First-principles data

LaCoGe (space group P4/nmm) by r2SCAN → conventional cell volume 127.0 Å³, number of atoms in the cell 6
La₄Ti₉Si₄O₃₀ (space group C2/m) by r2SCAN+U → conventional cell volume (Z = 2) 1110 Å³